rev-vdW-DF2 run on SnGeSe4 (P2/m) finished: volume of the unit cell = 146.7 Å³, number of formula units Z = 1
r2SCANh run on Ta3CuO8 (Pmma) finished: cell volume V = 580.8 Å³, number of atoms in the cell = 48
r2SCAN+rVV10 run on MnCl3 (P3212) (remark: not the ground state) finished: unit cell volume = 552.1 Å³, number of atoms in the cell = 24
MS-PBEl run on TiZr2N (P63/mmc) finished: volume of the conventional unit cell = 135.0 Å³, number of formula units Z = 2
DFT-r2SCAN run on BaSiBi (P1) finished: cell volume = 866.4 Å³, number of formula units Z = 8
DFT-r2SCAN run on Bi3PbK2 (P63/mmc) finished: volume of the unit cell (12 atoms) = 433.1 Å³, volume per atom = 36.09 Å³
r2SCAN+U run on NiYCaF7 (P21) finished: unit-cell volume = 995.2 Å³, number of atoms in the cell = 80
PET-MAD-S 1.6 (machine-learned potential) run on Pt2Ag (P21/m) finished: volume of the conventional unit cell = 190.9 Å³, number of atoms in the cell = 12
DFT-PBE run on alpha-Cs3Sb2Cl9 (P321) finished: cell volume = 507.4 Å³, number of formula units Z = 1, volume per atom = 36.24 Å³
DFT-r2SCAN run on Sn2Au8Ca (Immm) finished: unit cell volume = 461.1 Å³, number of atoms in the cell = 22
DFT-PBE run on NbZrTaN3 (P3m1) finished: cell volume (6 atoms) = 67.17 Å³, volume per atom = 11.20 Å³
DFT-r2SCAN run on CuHS (P213) finished: unit-cell volume = 188.6 Å³, number of formula units Z = 4, volume per atom = 15.72 Å³